| Crystal | Space group | Method | Cell volume (hexagonal axes, 30 atoms) [Å³] | Volume per atom [Å³] |
|---|---|---|---|---|
| SrMg4O5 | R-3m, no. 166 | r2SCAN meta-GGA | 323.1 | 10.77 |